Simulation summary

We ran r2SCAN + SOC on RbKCl2F2 (I4mm) and found that its spin-splitting energy ΔE (VB) is 0.00 meV and its spin splitting of the conduction band is 0.00 meV.

When K4Au2BiAs (Amm2) is calculated with r2SCAN + SOC, the spin-splitting energy ΔE (VB) is 6 meV, the valence-band linear Rashba/Dresselhaus spin-splitting coefficient is 0.12 eV Å, the spin splitting of the conduction band is 18 meV and the CB spin-splitting coefficient α is 0.61 eV Å.

When SrCeAg2F8 (Pmmm) is calculated with r2SCAN + SOC, the spin-splitting energy ΔE (VB) is 0.00 meV, the valence-band linear Rashba/Dresselhaus spin-splitting coefficient is 0.00 eV Å, the spin splitting of the conduction band is 0.00 meV and the CB spin-splitting coefficient α is 0.00 eV Å.

When C16H16FN3O4 (P-1) is calculated with r2SCAN + SOC, the spin-splitting energy ΔE (VB) is 0.00 meV, the valence-band linear Rashba/Dresselhaus spin-splitting coefficient is 0.00 eV Å, the spin splitting of the conduction band is 0.00 meV and the CB spin-splitting coefficient α is 0.00 eV Å.

We ran r2SCAN + SOC on Li3Sr2PaSe6 (C2/m) and found that its spin-splitting energy ΔE (VB) is 0.00 meV, its valence-band linear Rashba/Dresselhaus spin-splitting coefficient is 0.00 eV Å, its spin splitting of the conduction band is 0.00 meV and its CB spin-splitting coefficient α is 0.00 eV Å.

We ran r2SCAN + SOC on CdBeSe2 (Pmc2_1) and found that its spin-splitting energy ΔE (VB) is 0.00 meV, its valence-band linear Rashba/Dresselhaus spin-splitting coefficient is 0.16 eV Å, its spin splitting of the conduction band is 0.00 meV and its CB spin-splitting coefficient α is 0.05 eV Å.

When ZnTeI (C2/m) is calculated with r2SCAN + SOC, the spin-splitting energy ΔE (VB) is 0.00 meV, the valence-band linear Rashba/Dresselhaus spin-splitting coefficient is 0.00 eV Å, the spin splitting of the conduction band is 0.00 meV and the CB spin-splitting coefficient α is 0.00 eV Å.

When BaPdO3 (C2/m) is calculated with r2SCAN + SOC, the spin-splitting energy ΔE (VB) is 0.00 meV, the valence-band linear Rashba/Dresselhaus spin-splitting coefficient is 0.00 eV Å, the spin splitting of the conduction band is 0.00 meV and the CB spin-splitting coefficient α is 0.00 eV Å.

When Ba4SrAu2O8 (I4/mmm) is calculated with r2SCAN + SOC, the spin-splitting energy ΔE (VB) is 0.00 meV, the valence-band linear Rashba/Dresselhaus spin-splitting coefficient is 0.00 eV Å, the spin splitting of the conduction band is 0.00 meV and the CB spin-splitting coefficient α is 0.00 eV Å.

We ran r2SCAN + SOC on LiHfNiAl (F-43m) and found that its spin-splitting energy ΔE (VB) is 91 meV, its spin splitting of the conduction band is 0.00 meV and its CB spin-splitting coefficient α is 0.12 eV Å.

We ran r2SCAN + SOC on C15H10Cl2N2O2 (P-1) and found that its spin-splitting energy ΔE (VB) is 0.00 meV, its valence-band linear Rashba/Dresselhaus spin-splitting coefficient is 0.00 eV Å, its spin splitting of the conduction band is 0.00 meV and its CB spin-splitting coefficient α is 0.00 eV Å.

When Rb2BaMo2O8 (R-3m) is calculated with r2SCAN + SOC, the spin-splitting energy ΔE (VB) is 0.00 meV, the valence-band linear Rashba/Dresselhaus spin-splitting coefficient is 0.00 eV Å, the spin splitting of the conduction band is 0.00 meV and the CB spin-splitting coefficient α is 0.00 eV Å.